Q: What does r2SCAN give for the XPS F 1s signal of BaAlGeF (space group P4/nmm) (reference: LiF, in space group 225)?
A: The binding energy shift is 3.30 eV, the initial state part of the shift is 5.20 eV and the screening part of the shift is -1.90 eV.